Within r2SCAN meta-GGA, C6Te2F12 in P21/c is found to have a cell volume of 599.2 Å³ and a number of formula units Z of 2. KBrCl2 in P63/mmc was studied in GGA-PBEsol, where its cell volume (8 atoms) equals 316.5 Å³. Within CAM-B3LYP, InGa₃As₄ in R3m is found to have a volume of the conventional unit cell (hexagonal axes, 24 atoms) of 579.8 Å³ and a volume per atom of 24.16 Å³. Within r²SCAN+D3(BJ)-ATM, In₃GaAs₃P in Amm2 is found to have a unit cell volume (16 atoms) of 416.4 Å³.